Simulation summary

Task: estimate the r2SCAN+rVV10 result for a Fe dopant on a Sn site (FeSn) in a sheet of SnSeTe (1 out of 8).
Answer: unit-cell edge length a 3.938 Å, height difference Δz between the highest and lowest atoms 10.29 Å, doped-site bond distance d_avg, averaged over the 6 nearest neighbours 2.519 Å and relative change in area per atom -1.232 %

Q: What does r2SCAN+rVV10 give for C10H6Br6HgN2 (space group C2/m)?
A: The elastic stiffness constant C46 is 0.5 GPa.

Task: estimate the HSE result for a Sb dopant on a W site (SbW) in a-O75W25 (averaged over sites) (remark: this method missed its lab check; a learned potential made the glass).
Answer: vertical CTL (0 → -1) vs. VBM 3.69 eV, vertical (Franck–Condon) 0 → -1 transition level below the CBM 0.11 eV, vertical CTL (-2 → -1) vs. VBM 1.38 eV, vertical (Franck–Condon) -2 → -1 transition level below the CBM 2.41 eV, vertical CTL (-3 → -2) vs. VBM 0.74 eV and vertical (Franck–Condon) -3 → -2 transition level below the CBM 3.03 eV

Task: estimate the r2SCAN with spin–orbit coupling result for electrons in the conduction band of barium bismuth niobate (BaBi2Nb2O9) (space group #139).
Answer: thermopower at 900 K for a doping level of 1e+18 cm⁻³ -656 uV/K, thermopower at 900 K for a doping level of 1e+19 cm⁻³ -458 uV/K, thermopower at 900 K for a doping level of 1e+20 cm⁻³ -266 uV/K and thermopower at 900 K for a doping level of 1e+21 cm⁻³ -108 uV/K

Task: estimate the HSE06 with spin–orbit coupling result for electrons in WSe2 (space group P-6m2).
Answer: thermopower at 900 K for a doping level of 1e+18 cm⁻³ -711 uV/K, thermopower at 900 K for a doping level of 1e+19 cm⁻³ -514 uV/K, thermopower at 900 K for a doping level of 1e+20 cm⁻³ -322 uV/K and thermopower at 900 K for a doping level of 1e+21 cm⁻³ -161 uV/K

Q: What does r2SCAN+D3(BJ)-ATM+SOC give for the Mg6In2N(111) surface (space group #225) (20.4 Å thick)?
A: The E_surf is 0.77 J/m².

Q: What does r2SCAN+D4 give for PbBrF (space group P4/nmm)?
A: The c33 is 41.9 GPa, the c44 is 21.6 GPa and the c66 is 31.0 GPa.

Task: estimate the r2SCAN+rVV10 result for Ba2AlCrTe5 (space group #36).
Answer: E_hull 55 meV per atom, E_coh 3.91 eV atom⁻¹, theoretical density 5.48 g/cm3 and formation energy with SOC -1.181 eV atom⁻¹